DFT results

intermetallic TiCo2Al (space group Imm2), (100) facet, 9.2 Å thick by DFT-PBEsol (remark: doubtful: a missing or small moment may come from starting with too little spin, or none) => work function φ 4.46 eV
intermetallic Co5Ni4 (space group I4/mmm), (301) facet, top layer Co5Ni4, then Co5Ni4 by DFT-r2SCAN => work function φ 4.97 eV
vanadium carbide V3C (space group Cmcm), (131) facet by DFT-r2SCAN => work function φ 3.84 eV
intermetallic TiIrPdCu (space group F-43m), (110) facet, 6.4 Å thick by HSE12s => work function φ 4.50 eV